Simulation summary

compound, space group, system, functional, result
half-Heusler NbCoSn, -, element: Sn, "PBEsol, harmonic", "ω_upper/ω_lower for the first phonon band gap (PBEsol, 1 if none) 1; phonon zero-point energy (ZPE) with the PBEsol functional 36.5 meV atom⁻¹; vibrational entropy at 298 K (PBEsol) 87.0 J/(mol K); harmonic lattice specific heat at 298 K computed with the PBEsol functional 69.0 J/(mol K); Sn-projected mean phonon frequency from PBEsol 162 cm⁻¹; DFT-PBEsol per-axis ⟨u²⟩^(1/2) of Sn at T = 298 K 0.063 Å"
hexagonal antiperovskite Ba3SbN, "P63/mmc, No. 194", -, "PBEsol, harmonic", "ω_upper/ω_lower for the first phonon band gap (PBEsol, 1 if none) 1.29; phonon zero-point energy (ZPE) with the PBEsol functional 22.8 meV atom⁻¹; vibrational entropy at 298 K (PBEsol) 226.5 J/(mol K); harmonic lattice specific heat at 298 K computed with the PBEsol functional 119.5 J/(mol K)"
AgBiSnSe3, "P3m1, No. 156", element: Ag, "PBEsol, harmonic", "ω_upper/ω_lower for the first phonon band gap (PBEsol, 1 if none) 1; phonon zero-point energy (ZPE) with the PBEsol functional 17.1 meV atom⁻¹; vibrational entropy at 298 K (PBEsol) 284.4 J/(mol K); Ag-projected mean phonon frequency from PBEsol 72 cm⁻¹; average force constant of the Ag atoms from DFT-PBEsol 36 N/m; DFT-PBEsol per-axis ⟨u²⟩^(1/2) of Ag at T = 0 K 0.0494 Å"
Cs2PaCl6, Fm-3m, element: Cs, "PBEsol, harmonic", "ω_upper/ω_lower for the first phonon band gap (PBEsol, 1 if none) 1.22; phonon zero-point energy (ZPE) with the PBEsol functional 20.4 meV atom⁻¹; vibrational entropy at 298 K (PBEsol) 446.4 J/(mol K); harmonic lattice specific heat at 298 K computed with the PBEsol functional 216.0 J/(mol K); Cs-projected mean phonon frequency from PBEsol 39 cm⁻¹; DFT-PBEsol per-axis ⟨u²⟩^(1/2) of Cs at T = 298 K 0.220 Å"